orthorhombic V₂MnGe [Ama2, No. 40] | DFT-r2SCAN | mean Bader basin volume (V) 11.1 Å³ | mean Bader basin volume (Mn) 12.6 Å³ | mean Bader basin volume (Ge) 17.3 Å³
rhombohedral BTe [R3̄m, No. 166], at 600 K | r²SCAN+rVV10 | median free path (heat carriers) 67 nm | median speed (heat carriers) 2.4 km/s | median lifetime (heat carriers) 24 ps
orthorhombic Ba₂Pd₅Pt₅ [Pmmm, No. 47] | DFT-r2SCAN | colour CIELAB (L*) 82 | colour CIELAB (a*) 0.00 | colour CIELAB (b*) 0.00 | colour CIELAB (C*) 0.00
tetragonal CaCuSi₃ [I4mm, No. 107] | DFT-r2SCAN | reflectance (450 nm) 59 % | reflectance (550 nm) 57 % | reflectance (633 nm) 55 % | reflectance (650 nm) 55 %
monoclinic Ga₂Al₄P₅As [Cm, No. 8], Pb_Al center (site 3 of 4), 1 in 12 | PBEsol+D3(BJ) (remark: doubtful: it includes the strain energy of another functional's geometry) | substitution energy 2.42 eV
orthorhombic Ca₃Pt₂Zn [Pnma, No. 62] | DFT-r2SCAN | states at the Fermi level 0.38 per eV per atom
orthorhombic BaRhSi₂ [Cmcm, No. 63] | DFT-r2SCAN | nearest neighbours (Rh–Si) 2.44 Å | nearest neighbours (Ba–Si) 3.36 Å
triclinic La₂Y₅Sc₂ [P1̄, No. 2] | DFT-r2SCAN | elastic constant (C44) 22.4 GPa | elastic constant (C55) 25.8 GPa | elastic constant (C66) 17.5 GPa | elastic constant (C14) -2.7 GPa | elastic constant (C15) 0.4 GPa | elastic constant (C16) 9.9 GPa